Computed values

| formula | space group | functional | remark | result |
|---|---|---|---|---|
| SnCO3 | Pnma | r2SCAN+rVV10 | - | unit cell volume (Z = 4) 273.2 Å³ |
| Cu2NiSiO5 | C2/c | r2SCAN+U | - | unit-cell volume (36 atoms) 378.7 Å³; volume per atom 10.52 Å³ |
| ZrGeO4 | I41/amd | r2SCAN+D3(BJ) | - | unit cell volume (24 atoms) 280.9 Å³ |
| PbClI | C2/m | rev-vdW-DF2 | - | conventional cell volume 445.5 Å³; number of formula units Z 4 |
| Ni2PtIr3 | P3m1 | SevenNet-l3i5 (machine-learned potential) | - | conventional cell volume (6 atoms) 83.55 Å³ |
| Bi2HgSe2S2 | R-3m | r2SCAN+D4 | - | unit cell volume (hexagonal axes) 546.4 Å³; number of formula units Z 3 |
| GeSc2Te4 | I-4m2 | PBE | - | unit cell volume (Z = 2) 409.2 Å³ |
| TcZr8 | R32 | r2SCAN | - | unit-cell volume (hexagonal axes) 597.5 Å³; number of atoms in the cell 27 |
| Cr2MnSrO8 | P-3m1 | r2SCAN+U | - | volume of the conventional unit cell (Z = 1) 178.7 Å³ |
| Ti2PbCaO6 | P4mm | r2SCAN | - | volume of the conventional unit cell 123.2 Å³; number of atoms in the cell 10; volume per atom 12.32 Å³ |
| Al3CoNb2 | Cmmm | SOGGA11 | - | cell volume 185.2 Å³; number of atoms in the cell 12; volume per atom 15.44 Å³ |
| ScInAu2Se3S | P1 | LDA | doubtful: it relaxed to a cell whose proportions differ from the given one's by over 8% | cell volume V (8 atoms) 178.2 Å³ |
| cubic BiK3 | - | PET-MAD-S 1.6 (machine-learned potential) | - | unit cell volume 631.6 Å³; number of formula units Z 4 |
| AlLiRb2Sb2 | Ibam | r2SCAN+rVV10 | - | cell volume V 761.8 Å³; number of atoms in the cell 24 |
| SnPtO4 | Cmmm | PBEsol | - | unit-cell volume (Z = 2) 137.9 Å³ |
| CrMgBaF7 | P21/c | r2SCAN+U | - | conventional cell volume (Z = 4) 516.0 Å³ |
| GaFe7 | I4/mmm | r2SCAN | - | unit cell volume 189.9 Å³; number of formula units Z 2 |
| Sc4YN5 | Immm | PET-OMAD-S (machine-learned potential) | - | cell volume (20 atoms) 235.8 Å³ |
| Pt2AgSe3 | P-3m1 | PET-OMat-S+D3(BJ) (machine-learned potential) | - | unit cell volume (Z = 2) 239.0 Å³ |
| Pb2YNpO6 | P21/c | r2SCAN+U | - | volume of the unit cell (20 atoms) 316.6 Å³; volume per atom 15.83 Å³ |
| Zn6S4SeTe | P3m1 | r2SCAN+D4 | - | unit cell volume (Z = 1) 254.9 Å³; volume per atom 21.24 Å³ |
| GaNaSi7P2 | P21/m | HSE06 | - | unit cell volume 446.2 Å³; number of atoms in the cell 22 |
| BeSO4 | F-43m | r2SCAN | - | conventional cell volume (Z = 4) 354.0 Å³ |
| Tl-2212 (Cu2CaBa2Tl2O8) | - | PBE0 | - | unit cell volume (30 atoms) 447.6 Å³ |
| Sc3GaO | Pm-3m | r2SCAN | - | cell volume 81.55 Å³; number of atoms in the cell 5 |
| Sn2Ag3CuY4 | Cm | HISS | - | volume of the conventional unit cell 466.8 Å³; number of formula units Z 2 |
| Ga2InN3 | Cmc21 | PBEsol | - | cell volume 301.9 Å³; number of formula units Z 4 |
| SnPb2S3 | Imm2 | PET-OMAD-S (machine-learned potential) | - | conventional cell volume 301.3 Å³; number of formula units Z 2 |
| Sc2GaO6B | P21/m | r2SCAN | - | conventional cell volume 229.6 Å³; number of formula units Z 2 |
| Zn5GdEr4 | P4/mmm | PBE+U | - | volume of the conventional unit cell 224.3 Å³; number of atoms in the cell 10; volume per atom 22.43 Å³ |
| empressite (AgTe) | - | MS2 | - | unit cell volume (Z = 16) 794.2 Å³ |
| B1 KF | - | PBEsol | - | conventional cell volume 148.8 Å³; number of formula units Z 4 |